Computed values

Y2MnF8 in C2/m by r2SCAN+U and HSE06 → largest ωLO among the polar modes 530 cm^-1
triclinic MgCaP2O7 in P-1 by r2SCAN → largest ωLO among the polar modes 1246 cm^-1
alpha-Ce(SO4)2·4H2O by r2SCAN and r2SCAN+rVV10 → largest ωLO among the polar modes 3473 cm^-1
La2TeF4 in R-3m by r2SCAN → largest ωLO among the polar modes 421 cm^-1
orthorhombic Al2Sr2O5 in Ima2 by r2SCAN → largest ωLO among the polar modes 899 cm^-1
tetragonal Ga2FeSe4 in P-42m by r2SCAN and PBEsol+U → largest ωLO among the polar modes 289 cm^-1
Bi2NbO5F in Pca21 by r2SCAN → largest ωLO among the polar modes 900 cm^-1
hexagonal Pb3Cd3B4O12 in P6_3/m by r2SCAN → largest ωLO among the polar modes 1355 cm^-1
monoclinic Mo2TiBa3O9 in C2 by r2SCAN+U and PBEsol+U → largest ωLO among the polar modes 735 cm^-1
GaAs by r2SCAN → largest ωLO among the polar modes 287 cm^-1; vs observed: zone-centre LO phonon 8.7 THz (n-type, approximate)
cubic TiSrF6 in Fm-3m by r2SCAN (remark: has imaginary modes) → largest ωLO among the polar modes 685 cm^-1
orthorhombic AlBaH5 in Pna2_1 by r2SCAN → largest ωLO among the polar modes 1750 cm^-1
tetragonal TiMgCu2Se4 in I-42m by r2SCAN → largest ωLO among the polar modes 352 cm^-1
monoclinic AsPO5 in C2/c by r2SCAN → largest ωLO among the polar modes 1203 cm^-1
orthorhombic Ca2SrSe3 in Immm by r2SCAN and r2SCAN+rVV10 → largest ωLO among the polar modes 254 cm^-1
rhombohedral LuRbSe2 in R-3m by r2SCAN and r2SCAN+rVV10 → largest ωLO among the polar modes 204 cm^-1
tetragonal AgLaOTe in P4/nmm by r2SCAN → largest ωLO among the polar modes 498 cm^-1
cubic CdMg3Se4 in P-43m by r2SCAN and r2SCAN+rVV10 → largest ωLO among the polar modes 333 cm^-1
hexagonal perovskite CuCsCl3 in P6_122 by r2SCAN+rVV10 and HSE06 → largest ωLO among the polar modes 294 cm^-1
perovskite HfCaS3 by r2SCAN → largest ωLO among the polar modes 387 cm^-1
monoclinic PbAs2O4 in P2_1/c by r2SCAN → largest ωLO among the polar modes 782 cm^-1
orthorhombic Y2CaO4 in Cmcm by r2SCAN → largest ωLO among the polar modes 615 cm^-1
monoclinic CoZnCuF6 in C2/c by r2SCAN+U and HSE06 → largest ωLO among the polar modes 542 cm^-1
triclinic NaI·2H2O in P-1 by r2SCAN and r2SCAN+rVV10 → largest ωLO among the polar modes 3657 cm^-1
monoclinic VP4 in C2/c by r2SCAN and PBEsol+U → largest ωLO among the polar modes 465 cm^-1
RbCd(CO3)F in P-6c2 by r2SCAN → largest ωLO among the polar modes 1522 cm^-1
rhombohedral V2Ca2BaO8 in R-3 by r2SCAN → largest ωLO among the polar modes 936 cm^-1
CdI2-type HfSe2 by r2SCAN and r2SCAN+rVV10 → largest ωLO among the polar modes 231 cm^-1
monoclinic InBiTe3 in P2_1/m by r2SCAN and r2SCAN+rVV10 → largest ωLO among the polar modes 203 cm^-1
RbGe3NbO9 in P-6c2 by r2SCAN → largest ωLO among the polar modes 926 cm^-1
TaON in I41md by r2SCAN → largest ωLO among the polar modes 848 cm^-1
orthorhombic WMg3N4 in Pmn2_1 by r2SCAN → largest ωLO among the polar modes 917 cm^-1